Formula & Space group & Functional & Result \\
\hline
ordered HgPbS0.5Se0.5Te & No. 35 & PET-OMAD-S (machine-learned potential) & unit cell volume (16 atoms) 563.7 Å³ \\
D019 Ti3Sn & P63/mmc & SevenNet-l3i5 (machine-learned potential) & unit cell volume (8 atoms) 144.0 Å³ \\
potassium indium fluoride K3InF6 & No. 87 & r²SCAN & unit cell volume (20 atoms) 354.7 Å³; volume per atom 17.74 Å³ \\
NbW & Cmmm & PBE & unit cell volume 67.48 Å³; number of atoms in the cell 4 \\
silver tellurite & No. 14 & HSE06 & unit cell volume 386.9 Å³; number of atoms in the cell 24 \\
BaCuLiO4Sr & No. 47 & HSE06 & unit cell volume (Z = 1) 112.9 Å³ \\
LaMg4Zn & P-62m & r²SCAN & unit cell volume (Z = 3) 430.6 Å³; volume per atom 23.92 Å³ \\
barium manganese sulfide Ba2MnS3 & No. 62 & r²SCAN+rVV10 & unit cell volume (24 atoms) 644.4 Å³ \\